Calculations on In<sub>2</sub>MgGeN<sub>4</sub> (Pc) with HSE06+D3 yield a unit cell volume (Z = 2) of 209.8 Å³.
Calculations on chalcopyrite lithium indium telluride with LDA yield a unit cell volume (16 atoms) of 496.9 Å³.
With r2SCAN, we obtain for AuCu<sub>2</sub>Ag<sub>5</sub> (P1) a unit cell volume of 256.1 Å³ and a number of atoms in the cell of 16.
With AM05, we obtain for Pt<sub>7</sub>Co<sub>2</sub> (P-31m) a unit cell volume of 127.0 Å³ and a number of atoms in the cell of 9.
Calculations on Ti2NbN3 (I4/mmm) with PET-OMAD-S (machine-learned potential) yield a unit cell volume of 116.9 Å³, a number of formula units Z of 2 and a volume per atom of 9.738 Å³.
Calculations on rutile magnesium fluoride (P4<sub>2</sub>/mnm) with SevenNet-l3i5 (machine-learned potential) yield a unit cell volume (Z = 2) of 67.79 Å³.
With r2SCAN, we obtain for Ti<sub>3</sub>Zr<sub>3</sub>Ge<sub>2</sub>As (P-62m) a unit cell volume (Z = 1) of 161.5 Å³.
Calculations on W<sub>6</sub>Nb<sub>5</sub>Ta (Immm) with r2SCAN yield a unit cell volume of 402.7 Å³ and a number of formula units Z of 2.
Calculations on AlGa3N4 (Pm-3m) with r2SCAN yield a unit cell volume (8 atoms) of 73.13 Å³.
With r2SCAN, we obtain for Co<sub>5</sub>Fe<sub>2</sub>Ge (Pbam) (remark: doubtful: it relaxed to a cell whose proportions differ from the given one's by over 8%) a unit cell volume of 181.9 Å³ and a number of atoms in the cell of 16.
With AM05, we obtain for VRuCoPt (Pmmm) a unit cell volume of 50.32 Å³ and a number of formula units Z of 1.
Calculations on CuCdS<sub>2</sub> (R3m) with MACE-MPA-0 (machine-learned potential) yield a unit cell volume (hexagonal axes) of 524.3 Å³ and a number of atoms in the cell of 24.
Calculations on PtIrNb<sub>6</sub> (Pm-3) with PBEsol yield a unit cell volume (8 atoms) of 134.3 Å³.
Calculations on SnSi<sub>4</sub>C<sub>5</sub> (Imm2) with PET-OMAD-S (machine-learned potential) yield a unit cell volume of 226.0 Å³ and a number of atoms in the cell of 20.
With r2SCAN, we obtain for AuPd<sub>2</sub>Mg<sub>3</sub>Y<sub>3</sub> (P-62m) a unit cell volume of 197.6 Å³ and a number of atoms in the cell of 9.
With HSE06, we obtain for Pt<sub>4</sub>Sc<sub>2</sub>YLaMg<sub>2</sub> (C222) a unit cell volume of 427.8 Å³, a number of atoms in the cell of 20 and a volume per atom of 21.39 Å³.
With r2SCAN, we obtain for RbNaZnS2 (C2/c) a unit cell volume (Z = 4) of 507.8 Å³.
Calculations on Sc4Te5 (I4/m) with r2SCAN+rVV10 yield a unit cell volume (Z = 2) of 491.0 Å³.
Calculations on Au<sub>2</sub>Cu<sub>3</sub> (I4/mmm) with r2SCAN+rVV10 yield a unit cell volume of 137.1 Å³, a number of formula units Z of 2 and a volume per atom of 13.71 Å³.
Calculations on Nb<sub>4</sub>B<sub>2</sub>SnSe (P-6m2) with r2SCAN yield a unit cell volume of 126.8 Å³ and a number of atoms in the cell of 8.
Calculations on Pt<sub>3</sub>ZrS<sub>4</sub>O<sub>16</sub> (P1) with r2SCAN yield a unit cell volume (Z = 1) of 305.3 Å³ and a volume per atom of 12.72 Å³.
Calculations on NaBeAs (P63/mmc) with HSE06 yield a unit cell volume (Z = 2) of 112.4 Å³.
Calculations on Sn<sub>2</sub>RhLa (P2<sub>1</sub>/m) with HSE06 yield a unit cell volume (8 atoms) of 187.7 Å³ and a volume per atom of 23.47 Å³.
With r2SCAN+rVV10, we obtain for C<sub>38</sub>H<sub>12</sub>F<sub>10</sub>N<sub>4</sub> (P-1) a unit cell volume of 677.8 Å³ and a number of atoms in the cell of 64.